r2SCAN+rVV10 predicts that orthorhombic ZrPtGe(001) on rhombohedral Ba<sub>2</sub>NF(0001) has a shortest interfacial contact distance of 2.09 Å and an interface dipole Δ of 1.27 eV.
r2SCAN+rVV10 gives hexagonal nickel arsenide (10-11) on cubic zinc thioaluminate (111), coincidence cell 2 a shortest interfacial contact distance of 2.24 Å and an interface dipole Δ of 0.767 eV.
r2SCAN+rVV10 gives C2/c Pd5B2(100) on P42/nmc HfO2(100) a shortest interfacial contact distance of 2.15 Å and an interface dipole Δ of 0.50 eV.
r2SCAN+rVV10 gives rhombohedral molybdenum diboride (01-12) on tetragonal tin dioxide (110) a shortest interfacial contact distance of 1.46 Å and an interface dipole Δ of -1.64 eV.
r2SCAN+rVV10 gives hexagonal titanium aluminum carbide 312 (0001) on cubic aluminum antimonide (100) a shortest interfacial contact distance of 2.67 Å and an interface dipole Δ of 0.440 eV.
r2SCAN+rVV10 predicts that cubic iridium(111) on trigonal calcium iodide (0001) has a shortest interfacial contact distance of 3.36 Å and an interface dipole Δ of 0.991 eV.
r2SCAN+rVV10 predicts that tetragonal Si<sub>3</sub>Ge(110) [diamond structure (100)] on tetragonal zinc germanium arsenide (100), coincidence cell 3 has a shortest interfacial contact distance of 2.33 Å.
r2SCAN+rVV10 gives rhombohedral SrSn<sub>2</sub>As<sub>2</sub>(0001) on hexagonal Ba<sub>4</sub>Ta<sub>2</sub>O<sub>9</sub>(0001) a shortest interfacial contact distance of 3.50 Å and an interface dipole Δ of 0.51 eV.